| Compound | Symmetry | Method | Result |
|---|---|---|---|
| Rh2CrGa | P4/mmm | r²SCAN | 4d-projected local density of states at the Fermi level per eV per rhodium atom 0.65; 3d-projected local density of states at the Fermi level per eV per chromium atom 0.73; 4s-projected local density of states at the Fermi level per eV per gallium atom 0.016; 4p-projected local density of states at the Fermi level per eV per gallium atom 0.059 |
| La4GaTe3 | P2/c | r2SCAN+rVV10 | 5d-projected local density of states at the Fermi level per eV per lanthanum atom 0.52; 4f-projected local density of states at the Fermi level per eV per lanthanum atom 0.081; 4s-projected local density of states at the Fermi level per eV per gallium atom 0.002; 4p-projected local density of states at the Fermi level per eV per gallium atom 0.32; 5s-projected local density of states at the Fermi level per eV per tellurium atom 0.002; 5p-projected local density of states at the Fermi level per eV per tellurium atom 0.057 |